Computed values

r2SCAN meta-GGA gives tetragonal Ca$_{4}$AgAu$_{5}$ intermetallic (space group P4/mmm) a Bader volume averaged over Ca sites of 13.5 Å3, a Bader volume averaged over Ag sites of 17.9 Å3 and a Bader volume averaged over Au sites of 30.1 Å3.
r2SCAN meta-GGA predicts that trigonal BaHfP$_{2}$O$_{8}$ (space group P$\bar{3}$) has a Bader volume averaged over Ba sites of 24.9 Å3, a Bader volume averaged over Hf sites of 9.8 Å3, a Bader volume averaged over P sites of 2.8 Å3 and a Bader volume averaged over O sites of 16.6 Å3.
r2SCAN meta-GGA gives monoclinic La$_{4}$PdGa intermetallic (space group C2/c) a Bader volume averaged over La sites of 29.2 Å3, a Bader volume averaged over Pd sites of 26.4 Å3 and a Bader volume averaged over Ga sites of 32.6 Å3.
r2SCAN meta-GGA predicts that Li3Mn2US6 (space group C2/m) has a Bader volume averaged over Li sites of 3.7 Å3, a Bader volume averaged over Mn sites of 11.4 Å3, a Bader volume averaged over U sites of 17.7 Å3 and a Bader volume averaged over S sites of 27.7 Å3.
r2SCAN+rVV10 gives monoclinic Cs$_{2}$RbBi$_{2}$ intermetallic (space group C2/c) a Bader volume averaged over Cs sites of 42.9 Å3, a Bader volume averaged over Rb sites of 33.9 Å3 and a Bader volume averaged over Bi sites of 61.3 Å3.
r2SCAN+U gives monoclinic MnLaSrSbO$_{6}$ (space group Pc) a Bader volume averaged over Sr sites of 16.0 Å3, a Bader volume averaged over La sites of 18.2 Å3, a Bader volume averaged over Mn sites of 9.5 Å3, a Bader volume averaged over Sb sites of 8.8 Å3 and a Bader volume averaged over O sites of 13.4 Å3.
r2SCAN meta-GGA predicts that triclinic barium molybdenum nitride Ba$_{5}$Mo$_{2}$N$_{7}$ (space group P$\bar{1}$) has a Bader volume averaged over Ba sites of 26.1 Å3, a Bader volume averaged over Mo sites of 12.5 Å3 and a Bader volume averaged over N sites of 18.6 Å3.
r2SCAN+rVV10 gives SiOF2 (space group Pnna) a Bader volume averaged over Si sites of 2.7 Å3, a Bader volume averaged over O sites of 18.8 Å3 and a Bader volume averaged over F sites of 17.4 Å3.